Computed values

At the r2SCAN+rVV10, against HSE06's band edges level, interstitial H in Pr2NBr2Cl [Ibam] (remark: 4f levels left out) shows a defect's deepest level, from the nearer band edge of 1.16 eV, a defect's donor level, below the conduction-band bottom of 1.16 eV, a defect's acceptor level, above the valence-band top of 2.92 eV and a formation energy of interstitial H⁺ at the valence-band top of -1.35 eV.